DFT results

Q: What does r2SCAN meta-GGA give for tetragonal HgAg2SiS4 [#121]?
A: The mean phonon frequency (Ag) is 67 cm-1, the mean phonon frequency (Hg) is 53 cm-1, the mean phonon frequency (Si) is 374 cm-1 and the mean phonon frequency (S) is 255 cm-1.

Task: estimate the r2SCAN meta-GGA result for orthorhombic HfNaCsO3 [#63].
Answer: mean phonon frequency (Cs) 72 cm-1, mean phonon frequency (Na) 189 cm-1, mean phonon frequency (Hf) 167 cm-1 and mean phonon frequency (O) 397 cm-1

Q: What does r²SCAN+U+rVV10 give for hexagonal MnCsI3 [#194]?
A: The mean phonon frequency (Cs) is 40 cm-1, the mean phonon frequency (Mn) is 125 cm-1 and the mean phonon frequency (I) is 70 cm-1.

Task: estimate the r2SCAN meta-GGA result for hexagonal Tl2Eu [#194].
Answer: mean phonon frequency 69 cm-1, Debye temperature of the mean phonon frequency 133 K, widest phonon gap 0 cm-1, zero point energy 12.9 meV/atom and isochoric specific heat at 298 K 0.132 J/(g K)

Task: estimate the r2SCAN meta-GGA result for trigonal Ge3SiO8 [#154].
Answer: mean phonon frequency (Ge) 303 cm-1, mean phonon frequency (Si) 592 cm-1 and mean phonon frequency (O) 507 cm-1

Task: estimate the r2SCAN meta-GGA result for KYO2 [R-3m].
Answer: mean phonon frequency (K) 145 cm-1, mean phonon frequency (Y) 193 cm-1 and mean phonon frequency (O) 360 cm-1

Q: What does r2SCAN meta-GGA give for thiospinel Ti2CuS4 [#227]?
A: The mean phonon frequency (Cu) is 147 cm-1, the mean phonon frequency (Ti) is 182 cm-1 and the mean phonon frequency (S) is 267 cm-1.

Q: What does r2SCAN meta-GGA give for lanarkite-type Pb2O5Se?
A: The mean phonon frequency (Pb) is 79 cm-1, the mean phonon frequency (Se) is 323 cm-1 and the mean phonon frequency (O) is 392 cm-1.

Q: What does r2SCAN meta-GGA give for rhombohedral MoNa3O3F3 [#146]?
A: The mean phonon frequency (Na) is 199 cm-1, the mean phonon frequency (Mo) is 290 cm-1, the mean phonon frequency (O) is 446 cm-1 and the mean phonon frequency (F) is 283 cm-1.

Task: estimate the r2SCAN meta-GGA result for orthorhombic Ga3PSe3 [#31].
Answer: mean phonon frequency (Ga) 176 cm-1, mean phonon frequency (P) 319 cm-1 and mean phonon frequency (Se) 149 cm-1

Q: What does r2SCAN meta-GGA give for cubic Sn13Co4Ca3 [#223]?
A: The mean phonon frequency (Ca) is 153 cm-1, the mean phonon frequency (Co) is 189 cm-1 and the mean phonon frequency (Sn) is 100 cm-1.

Q: What does r2SCAN meta-GGA give for tetragonal Sn2ZnBeAs4 [#121]?
A: The mean phonon frequency (Be) is 449 cm-1, the mean phonon frequency (Zn) is 147 cm-1, the mean phonon frequency (Sn) is 138 cm-1 and the mean phonon frequency (As) is 174 cm-1.

Task: estimate the r²SCAN+rVV10 result for orthorhombic Y2Te3 [#70].
Answer: mean phonon frequency (Y) 132 cm-1 and mean phonon frequency (Te) 100 cm-1

Q: What does r2SCAN meta-GGA give for enargite Cu3AsS4?
A: The mean phonon frequency is 200 cm-1, the Debye temperature of the mean phonon frequency is 383 K, the widest phonon gap is 67 cm-1, the zero point energy is 37.1 meV/atom and the isochoric specific heat at 298 K is 0.462 J/(g K).

Task: estimate the r2SCAN meta-GGA result for hexagonal CuLa3SiS7 [#173].
Answer: mean phonon frequency (La) 109 cm-1, mean phonon frequency (Cu) 141 cm-1, mean phonon frequency (Si) 393 cm-1 and mean phonon frequency (S) 241 cm-1

Task: estimate the r2SCAN meta-GGA result for Dy3AlC [Pm-3m].
Answer: mean phonon frequency 184 cm-1, Debye temperature of the mean phonon frequency 352 K, widest phonon gap 70 cm-1, zero point energy 34.2 meV/atom and isochoric specific heat at 298 K 0.216 J/(g K)

Q: What does r2SCAN meta-GGA give for trigonal PdRb2C2 [#164]?
A: The mean phonon frequency (Rb) is 69 cm-1, the mean phonon frequency (Pd) is 125 cm-1 and the mean phonon frequency (C) is 606 cm-1.

Q: What does r²SCAN+rVV10 give for AuBrF6 [P21]?
A: The mean phonon frequency (Au) is 140 cm-1, the mean phonon frequency (Br) is 205 cm-1 and the mean phonon frequency (F) is 302 cm-1.

Q: What does r²SCAN+U give for rhombohedral MnFe2Sb2P6O24 [#148]?
A: The mean phonon frequency (Mn) is 128 cm-1, the mean phonon frequency (Fe) is 255 cm-1, the mean phonon frequency (Sb) is 248 cm-1, the mean phonon frequency (P) is 648 cm-1 and the mean phonon frequency (O) is 516 cm-1.

Task: estimate the r2SCAN meta-GGA result for tetragonal BiMgCa2N [#123].
Answer: mean phonon frequency (Ca) 193 cm-1, mean phonon frequency (Mg) 213 cm-1, mean phonon frequency (Bi) 76 cm-1 and mean phonon frequency (N) 370 cm-1

Task: estimate the r2SCAN meta-GGA result for hexagonal Mn2P.
Answer: mean phonon frequency (Mn) 207 cm-1 and mean phonon frequency (P) 304 cm-1

Task: estimate the r2SCAN meta-GGA result for K2Cu(CO3)2 [Fdd2].
Answer: mean phonon frequency (K) 130 cm-1, mean phonon frequency (Cu) 210 cm-1, mean phonon frequency (C) 989 cm-1 and mean phonon frequency (O) 496 cm-1

Q: What does r²SCAN+U give for rhombohedral BaMnS2O8 [#148]?
A: The mean phonon frequency (Ba) is 89 cm-1, the mean phonon frequency (Mn) is 179 cm-1, the mean phonon frequency (S) is 684 cm-1 and the mean phonon frequency (O) is 502 cm-1.

Q: What does r2SCAN meta-GGA give for tetragonal RuSrO4 [#88]?
A: The mean phonon frequency (Sr) is 130 cm-1, the mean phonon frequency (Ru) is 222 cm-1 and the mean phonon frequency (O) is 396 cm-1.